Simulation summary

rev-vdW-DF2 gives orthorhombic InB₂N₃ (space group Cmcm, no. 63) a conventional cell volume of 271.4 Å³, a number of formula units Z of 4 and a volume per atom of 11.31 Å³.
LDA predicts that cubic LiPdGa₂ (space group Fm3̄m, no. 225) has a conventional cell volume of 219.5 Å³ and a number of atoms in the cell of 16.
PBE gives ScTiO3 (space group R-3c) a conventional cell volume (hexagonal axes) of 333.1 Å³ and a number of atoms in the cell of 30.
PBEsol gives monoclinic Sr₄NiPd₃In₄ (space group Pm, no. 6) a conventional cell volume (Z = 1) of 284.9 Å³ and a volume per atom of 23.74 Å³.
r2SCAN gives orthorhombic Na₂PdH₃ (space group Immm, no. 71) a conventional cell volume of 147.6 Å³ and a number of formula units Z of 2.
r2SCAN predicts that trigonal Sc₂ZrN₃ (space group P3̄m1, no. 164) has a conventional cell volume of 69.54 Å³, a number of atoms in the cell of 6 and a volume per atom of 11.59 Å³.
PBE gives Y3Cu7S8 (space group P3m1) a conventional cell volume (18 atoms) of 329.2 Å³.
PBE predicts that rhombohedral ZrTiN₂ (space group R3̄m, no. 166) has a conventional cell volume (hexagonal axes, 12 atoms) of 130.5 Å³.
PET-OMAD-S (machine-learned potential) predicts that ZrTiNbN3 (space group Imm2) has a conventional cell volume of 126.8 Å³, a number of formula units Z of 2 and a volume per atom of 10.57 Å³.
PBE gives orthorhombic Mn₂Ni₅P₇ (space group Cmc2₁, no. 36) a conventional cell volume (56 atoms) of 682.1 Å³.
HSE06 gives orthorhombic LiAlF₄ (space group Cccm, no. 66) a conventional cell volume of 287.3 Å³, a number of formula units Z of 4 and a volume per atom of 11.97 Å³.
r2SCAN gives trigonal CrVZrN₃ (space group P3m1, no. 156) (remark: doubtful) a conventional cell volume of 60.46 Å³ and a number of formula units Z of 1.
PBEsol gives NiCu (space group P-6m2) a conventional cell volume of 21.59 Å³, a number of atoms in the cell of 2 and a volume per atom of 10.79 Å³.
rVV10 gives monoclinic C₆H₈Cl₂N₂Ni (space group P2/c, no. 13) a conventional cell volume of 411.7 Å³, a number of atoms in the cell of 38 and a volume per atom of 10.84 Å³.
PW91 predicts that fcc Ir (space group Fm-3m) has a conventional cell volume of 58.27 Å³ and a number of atoms in the cell of 4.
PBEsol gives monoclinic Al₄Te₃SSe₂ (space group Cm, no. 8) a conventional cell volume of 618.3 Å³ and a number of formula units Z of 2.
r²SCAN+rVV10 predicts that monoclinic U₂O₃Cl₄ (space group C2/m, no. 12) has a conventional cell volume (Z = 2) of 469.4 Å³ and a volume per atom of 26.08 Å³.
LDA predicts that hexagonal PbZnBiBr (space group P6̄m2, no. 187) has a conventional cell volume (Z = 2) of 219.7 Å³ and a volume per atom of 27.46 Å³.
PET-MAD-S 1.6 (machine-learned potential) predicts that orthorhombic Hf₂Zr₂Pt₃Au (space group Amm2, no. 38) has a conventional cell volume of 307.9 Å³ and a number of formula units Z of 2.
PET-OMat-S (machine-learned potential) predicts that trigonal Nb₄BPTe₂ (space group P3̄m1, no. 164) has a conventional cell volume (Z = 1) of 146.6 Å³ and a volume per atom of 18.32 Å³.
r²SCAN+U predicts that tetragonal Mg₃₀CoNbO₃₂ (space group P4/mmm, no. 123) has a conventional cell volume (64 atoms) of 603.5 Å³.
PBE predicts that L12 ErPt₃ has a conventional cell volume (Z = 1) of 68.84 Å³.
r2SCAN gives rhombohedral Fe₂(OH)₃Cl (space group R3̄, no. 148) a conventional cell volume (hexagonal axes, Z = 6) of 605.3 Å³.
MACE-MPA-0 (machine-learned potential) gives orthorhombic Si₅CGe₄ (space group Imm2, no. 44) a conventional cell volume of 384.3 Å³, a number of atoms in the cell of 20 and a volume per atom of 19.21 Å³.
PBEsol predicts that InGaO3 (space group R3c) has a conventional cell volume (hexagonal axes, 30 atoms) of 331.9 Å³ and a volume per atom of 11.06 Å³.
LDA predicts that GeBiSbSe4 (space group R3m) has a conventional cell volume (hexagonal axes) of 524.6 Å³ and a number of formula units Z of 3.
MS-PBEl predicts that ZrTi2N (space group C2/m) has a conventional cell volume of 121.9 Å³, a number of atoms in the cell of 8 and a volume per atom of 15.23 Å³.
rev-vdW-DF2 predicts that trigonal WAlP₂S (space group P3̄m1, no. 164) has a conventional cell volume (10 atoms) of 183.3 Å³.
r²SCAN+U predicts that Cs2LiCrF6 (space group P-3m1) has a conventional cell volume (10 atoms) of 170.0 Å³.
HSE06 gives orthorhombic Rb₂PdF₃Br (space group Amm2, no. 38) a conventional cell volume of 333.3 Å³, a number of formula units Z of 2 and a volume per atom of 23.80 Å³.
r2SCAN predicts that tetragonal Np₂Rh₂Sn (space group P4/mbm, no. 127) has a conventional cell volume of 210.9 Å³, a number of atoms in the cell of 10 and a volume per atom of 21.09 Å³.
PBE gives hexagonal CrP (space group P6̄m2, no. 187) a conventional cell volume of 24.53 Å³ and a number of formula units Z of 1.